First-principles data

3C-Ag(111) on orthorhombic GeS(001), coincidence cell 3; r²SCAN+rVV10 (remark: this method failed a lab check: work of separation); ideal work of separation: 0.627 J/m^2
trigonal Sc2C(0001) on rhombohedral Y2C(0001); r²SCAN+rVV10; ideal work of separation: 2.23 J/m^2; shortest nearest-neighbor distance across the interface: 3.41 Å; contact potential difference Φ(Sc2C) − Φ(Y2C): 0.439 eV
monoclinic Nb2Se3(10-1) on cubic PbS(110); r²SCAN+rVV10 (remark: this method failed a lab check: work of separation); ideal work of separation: 0.396 J/m^2
tetragonal Pb2ZrTiO6(110) [perovskite (100)] on cubic BaSnO3(100); r²SCAN+rVV10; ideal work of separation: 2.67 J/m^2; shortest nearest-neighbor distance across the interface: 1.97 Å; interface dipole (ID): 1.82 eV
cubic SiGe(110) on hexagonal Ba4Ta2O9(0001); r²SCAN+rVV10; ideal work of separation: 0.959 J/m^2; shortest nearest-neighbor distance across the interface: 1.89 Å; interface dipole (ID): 3.97 eV
chalcopyrite CuAlTe2(110) on tetragonal TlInTe2(211); r²SCAN+rVV10; ideal work of separation: 0.317 J/m^2; shortest nearest-neighbor distance across the interface: 2.63 Å; interface dipole (ID): 0.0535 eV
F-43m BP(100) on Fm-3m LiF(100); r²SCAN+rVV10; ideal work of separation: 0.162 J/m^2; shortest nearest-neighbor distance across the interface: 2.86 Å; interface dipole (ID): 0.532 eV
Ti(0001) in contact with MoSi-terminated A15-structured Mo3Si(001); r²SCAN+rVV10 (remark: this method failed its lab check); ideal work of separation: 4.71 J/m^2; work of adhesion (limited to the metal's work of cohesion): 4.71 J/m^2; equilibrium contact angle: 16 deg
F-43m AlSb(110) on R3m GeTe(11-20); r²SCAN+rVV10; ideal work of separation: 0.98 J/m^2; shortest nearest-neighbor distance across the interface: 2.67 Å; interface dipole (ID): -0.06 eV
Ga(010) in contact with N-terminated TaN(11−21) (ε-TaN type); r²SCAN+rVV10; ideal work of separation: 1.92 J/m^2; work of adhesion (limited to the metal's work of cohesion): 1.92 J/m^2; equilibrium contact angle: 63.2 deg; interlayer distance at the interface: 1.33 Å
Pnma PtSi(101) on P63/mmc Mg(0001); r²SCAN+rVV10; ideal work of separation: 2.56 J/m^2; shortest nearest-neighbor distance across the interface: 2.68 Å; contact potential difference Φ(PtSi) − Φ(Mg): 1.17 eV
tetragonal CuInS2(101) on monoclinic In2Ge2O7(010); r²SCAN+rVV10; ideal work of separation: 1.13 J/m^2; shortest nearest-neighbor distance across the interface: 2.10 Å; interface dipole (ID): 0.410 eV
hexagonal Hf(0001) on trigonal BaMg2Sb2(0001); r²SCAN+rVV10 (remark: this method failed a lab check: work of separation); ideal work of separation: 1.70 J/m^2
zircon-type ZrSiO4(100) on cubic Tl2PtCl6(111); r²SCAN+rVV10; ideal work of separation: 0.536 J/m^2; shortest nearest-neighbor distance across the interface: 2.68 Å; interface dipole (ID): 0.299 eV
rhombohedral Ni3S2(10-11) on tetragonal Hf3Ge(100); r²SCAN+rVV10; ideal work of separation: 3.74 J/m^2; shortest nearest-neighbor distance across the interface: 2.42 Å; contact potential difference Φ(Ni3S2) − Φ(Hf3Ge): 1.19 eV
CuPd(110) in contact with wurtzite-structured AlN(11−20); r²SCAN+rVV10 (remark: this method failed its lab check); ideal work of separation: 2.25 J/m^2; work of adhesion (limited to the metal's work of cohesion): 2.25 J/m^2; equilibrium contact angle: 81 deg
cubic antiperovskite Ca3PN(110) on rhombohedral TlSbTe2(10-14); r²SCAN+rVV10; ideal work of separation: 0.99 J/m^2; shortest nearest-neighbor distance across the interface: 2.06 Å; interface dipole (ID): -1.76 eV
triclinic CaGe2O5(100) on hexagonal SrIn2P2(0001); r²SCAN+rVV10; ideal work of separation: 1.27 J/m^2; shortest nearest-neighbor distance across the interface: 2.07 Å; interface dipole (ID): 1.91 eV
I4/mmm SrO2(001) on R-3c Al2O3(0001), fit 2; r²SCAN+rVV10; ideal work of separation: 1.05 J/m^2; shortest nearest-neighbor distance across the interface: 1.85 Å; interface dipole (ID): 0.118 eV
I4/mmm Rb2CaH4(001) on Pn-3m Cu2O(110); r²SCAN+rVV10; ideal work of separation: 1.25 J/m^2; shortest nearest-neighbor distance across the interface: 1.47 Å; interface dipole (ID): -2.48 eV
trigonal Ge2Sb2Te5(0001) on tetragonal LaOF(101); r²SCAN+rVV10; ideal work of separation: 0.377 J/m^2; shortest nearest-neighbor distance across the interface: 3.43 Å; interface dipole (ID): 0.112 eV
Fm-3m Pt(100) on Fm-3m ScSe(100), fit 2; r²SCAN+rVV10; ideal work of separation: 3.40 J/m^2; shortest nearest-neighbor distance across the interface: 2.45 Å; contact potential difference Φ(Pt) − Φ(ScSe): 2.80 eV
cubic YPd3(110) on orthorhombic LaLuO3(100); r²SCAN+rVV10 (remark: this method failed a lab check: work of separation); ideal work of separation: 2.22 J/m^2
orthorhombic Pd3Te2(010) on monoclinic Y2MoO6(100); r²SCAN+rVV10 (remark: this method failed a lab check: work of separation); ideal work of separation: 0.87 J/m^2